Simulation summary

1T-NbTe2 (+1.5% uniaxial deformation along [11-20]) was studied in rVV10, where its lowest optical phonon at the zone centre (negative if imaginary) equals 103.2 cm⁻¹. BaCuScS3 (Cmcm) was studied in Boltzmann equation in the hybrid HSE06, where its share of the lattice thermal conductivity that is tunnelling between modes at 300 K by the Boltzmann equation in HSE06 equals 6.11 %, its ratio of the best direction's lattice thermal conductivity to the worst's at 300 K by the Boltzmann equation in HSE06 equals 1.88, its lattice thermal conductivity in its worst direction at 300 K by the Boltzmann equation in HSE06 equals 2.17 W/(m K), its mean width of the phonons, as a share of their frequency, at 300 K by the Boltzmann equation in HSE06 equals 2.34 %, its mean lattice thermal conductivity at 300 K by the Boltzmann equation in HSE06 equals 2.89 W/(m K) and its mean lattice thermal conductivity in HSE06 at 300 K in grains of 50 nm equals 1.9 W/(m K). Within r2SCAN, IrPtZnGa (Pmmm) is found to have a states at Fermi level with spin-orbit coupling of 0.26 per eV per atom. the In0.125Al0.375Ga0.5As0.625P0.375/AlAs heterojunction, pseudomorphic on GaAs(001) was studied in HSE06 + SOC, where its electron barrier from the first layer into the second equals -0.220 eV, its hole barrier from the first layer into the second equals 0.232 eV, its computed first layer's gap equals 1.960 eV and its computed second layer's gap equals 1.971 eV. Within r2SCAN, TiMn4Al3 (P4/mmm) is found to have a resistivity times mean free path along worst axis of 24.9 ×10⁻¹⁶ Ω m² and a spin polarisation of current of 48 %. Ta2VF12 (P-1) was studied in r2SCAN+U+rVV10, where its Curie Weiss temperature equals 0.31 K. L12 Pt3Al (-3.6% equibiaxial strain in (001)) was studied in OFR2, where its density of states within about 0.2 eV of the Fermi level equals 0.647 states/eV per atom, its mean Fermi velocity equals 3.924 10⁵ m/s, its energy relative to the unstrained cell equals 49.34 meV/atom and its mean in-plane stress, positive in tension equals -16.04 GPa. V7SbO20 (P1) was studied in r2SCAN+rVV10, where its magnetic moment equals 0.0 μB/atom. Within r2SCAN, LaNi3Al9 (R32) is found to have an interband ε2 (3 eV) of 21 and an interband ε2 (5 eV) of 9.5. ordered Zr0.5Ti0.5Co2 (F-43m) was studied in r2SCAN, where its log moment slope with log volume equals 1.76 and its hydrostatic bulk modulus equals 172 GPa. Within r2SCAN, SrAuZnGe2 (I-4m2) is found to have a unscreened plasma energy of free electrons of 4.92 eV, a least unscreened plasma energy over polarisations of 4.52 eV, a lowest plasmon of 13.64 eV, a sunlight absorbed by an opaque piece of 47 %, a daylight through a 10 nm film of 29 % and a width of hyperbolic range of 0.00 eV. Within r2SCAN, Fe3Ga2Si3 (P-1) is found to have a mean Bader charge (Fe) of -0.40 e, a mean Bader charge (Ga) of 0.32 e and a mean Bader charge (Si) of 0.19 e.